Calculated properties

Ba4AsP2 in I-42d, No. 122 by r2SCAN+rVV10 → magnetisation 0.035 T, spin polarisation at Fermi level -48 %
RbGd(NH2)4 in C2/c, No. 15 by r2SCAN meta-GGA → energy of formation -0.59 eV/atom
Cu4Zn2Sn2Se7S in P1 by r2SCAN meta-GGA → highest zone-centre vibration of the computed cell 307.3 cm⁻¹, energy of mixing from Cu2ZnSnS4 and Cu2ZnSnSe4 in the Pmn21 structure 2.909 meV/atom
Ca2Pd5Zn2Sb in P4/mbm, No. 127 by r2SCAN meta-GGA → width of hyperbolic range 0.00 eV, mean interband ε2 from 800 to 2500 nm 37